DFT results

* AlRu2O6 (P42/mnm): r2SCAN heat of formation -1.7 eV/atom